Calculated properties

With r2SCAN, we obtain for YNiGa3 (Pnma) a density of states at the Fermi level of 0.34 per eV per atom.